Calculated properties

According to r2SCAN, trigonal RaSr2Hg6As6 (P-31m, no. 162) (cell parameters taken from RaSr2Cd6As6) has a D(E) averaged from about 0.4 eV below to about 0.4 eV above E_F of 0.079 states/eV per atom.